formula  space group  method  remark  theoretical Eg (with SOC) [eV]
TbZnSn  P63/mmc  DFT-r2SCAN  4f levels left out  0.00